Simulation summary

At the r2SCAN level, the neptunium(010) surface [Pnma] (terminated by Np over Np) shows a surface energy σ of 2.03 J/m^2.
At the r2SCAN level, Sc8Ru2Ga [Imm2] shows an average Bader volume of Sc of 13.6 Å³, an average Bader volume of Ru of 40.7 Å³ and an average Bader volume of Ga of 36.4 Å³.